First-principles data

Task: estimate the r2SCAN result for Mn incorporated on the Si site in Hf₁₈.₁₈Si₁₈.₁₈N₁₈.₁₈O₄₅.₄₅ glass (at.%) (mean over sites, Fermi level at the valence band's top, against δ-Mn and Si) (remark: the same calculation in HSE06 failed its lab check in oxides; a learned potential made the glass).
Answer: ΔH_f of the defect, charge state +1 3.14 eV, ΔH_f of the defect, charge state 0 3.48 eV, ΔH_f of the defect, charge state -1 4.32 eV and ΔH_f of the defect, charge state -2 6.25 eV

Task: estimate the r2SCAN result for Ag at an interstitial site in Sr₂₀Ti₂₀O₆₀ glass (at.%) (mean over sites, Fermi level at the valence band's top, against fcc Ag) (remark: the same calculation in HSE06 failed its lab check; a learned potential made the glass).
Answer: ΔH_f of the defect, charge state +3 -1.27 eV, ΔH_f of the defect, charge state +2 -0.93 eV, ΔH_f of the defect, charge state +1 -0.56 eV, ΔH_f of the defect, charge state 0 2.66 eV and ΔH_f of the defect, charge state -1 5.85 eV